DFT results

## BiSr₃O₃Cl₃ (space group No. 62)
r2SCAN results
elastic constant (C11): 85.6 GPa
elastic constant (C12): 31.6 GPa
elastic constant (C13): 18.3 GPa
elastic constant (C22): 89.1 GPa
elastic constant (C23): 24.5 GPa
elastic constant (C33): 34.8 GPa

## Rb3NaAu2As2 (space group Pm)
PBEsol+D3(BJ) results
mean electron effective mass: 0.31 m_e

## Se₃S₂ (space group No. 9)
r2SCAN results
refractive indices for light polarised (along b): 1.994
refractive indices for light polarised (at θ = 51° from z and φ = 180° from x): 2.344
refractive indices for light polarised (at θ = 39° from z and φ = 0° from x): 2.548

## bcc W(111) on trigonal AgScSe₂(0001)
r2SCAN+rVV10 results
remark: this method failed a lab check: work of separation
work of separation: 2.23 J/m²

## Fdd2 PdF4(110) on P-3m1 MgAl2C2(0001)
r2SCAN+rVV10 results
work of separation: 3.64 J/m²
shortest distance across: 1.68 Å

## InNa₅O₄ (space group No. 59)
HSE06 results
calculated least direct gap: 3.31 eV
calculated band gap with spin-orbit coupling: 3.31 eV

## GaCoFeGe (space group No. 216)
r2SCAN results
states at the Fermi level per eV per atom of its element (Fe 3d): 0.44
states at the Fermi level per eV per atom of its element (Co 3d): 0.40
states at the Fermi level per eV per atom of its element (Ga 4s): 0.030
states at the Fermi level per eV per atom of its element (Ga 4p): 0.087
states at the Fermi level per eV per atom of its element (Ge 4s): 0.040
states at the Fermi level per eV per atom of its element (Ge 4p): 0.090

## Tl₃Pr₅ (space group No. 140), (1 1 0) surface, top layer Pr₂Tl₂, then 2 Pr
r2SCAN results
work function: 3.4 eV

## Hf6Ru5Ir (space group Immm)
r2SCAN results
absorption of a small sphere in water (400 to 700 nm): 11 μm²/μm³
absorption of a small sphere in water (700 to 1350 nm): 5.7 μm²/μm³

## Mg2AgGe2 (space group P4/mbm)
r2SCAN results
mean Bader basin volume (Mg): 6.8 Å³
mean Bader basin volume (Ag): 24.5 Å³
mean Bader basin volume (Ge): 28.8 Å³

## U2SOTe2 (space group P-4m2), 1 + 1 superlattice
PBEsol results
calculated band gap: 0.0 eV

## InIr₂Sc₄ (space group No. 166), point defect Pd_Ir, 1 out of 8
r2SCAN results
density of states within about 0.4 eV of the Fermi level: 0.539 states/eV per atom